Within DFT (r2SCAN), YZr2Ir2In3 (Amm2) is found to have a states at Fermi level with spin-orbit coupling of 0.54 per eV per atom.
Within r2SCAN+rVV10, Zr0.62Ta0.24Hf0.14O2.12 glass (remark: a learned potential made the glass) is found to have a density of 6.80 g/cm³.
Within r2SCAN+U, cobalt carbonate (Cmcm) is found to have a bulk over shear modulus of 2.73, a longitudinal sound speed of 6.63 km/s, a transverse sound speed of 3.29 km/s, a mean sound speed of 3.69 km/s, a Debye temperature of 514 K and a minimum lattice thermal conductivity of 1.6 W/(m K).
Within DFT (r2SCAN), bcc magnesium is found to have a states at the Fermi level of 0.38 per eV per atom.
the amorphous Sc0.9Si0.1O1.55/3C-SiC heterojunction was studied in r2SCAN with hybrid band edges (remark: a learned potential made the glass; this method failed its lab check), where its electron barrier equals 2.749 eV.
Within r2SCAN+rVV10, Rb3Tb2DyTe6 (C2/m) is found to have a volume of 37 Å³/atom.
Within DFT (r2SCAN), LaCu2Ga2 (I4/mmm) is found to have a states at the Fermi level per eV per atom of its element (La 5d) of 1.05, a states at the Fermi level per eV per atom of its element (La 4f) of 0.082, a states at the Fermi level per eV per atom of its element (Cu 3d) of 0.13, a states at the Fermi level per eV per atom of its element (Ga 4s) of 0.052 and a states at the Fermi level per eV per atom of its element (Ga 4p) of 0.52.
lanthanum rhodium zinc phosphide (La2Rh4ZnP3) (P-4m2) was studied in DFT (r2SCAN), where its volume equals 17 Å³/atom.
ordered Hf0.5Ti0.5O2 (Cmmm) (on the lattice of HfGeO4) was studied in BEEF-vdW, where its elastic Debye temperature equals 568.4 K.
Within r2SCAN+rVV10, barium platinum antimonide (Ba2PtSb3) (Fmmm) is found to have a formation energy of -0.9 eV/atom.
Within HSE12, rubidium scandium telluride (RbScTe2) (R-3m) is found to have a volume of 34 Å³/atom.
lithium platinum oxide (Li8PtO6) (R-3) was studied in DFT (r2SCAN), where its field gradient Vzz (O) equals 12.1 ×10²¹ V/m², its field gradient's asymmetry (O) equals 0.09, its quadrupole coupling size (O) equals 7.47 MHz and its highest NQR line (O) equals 2.24 MHz.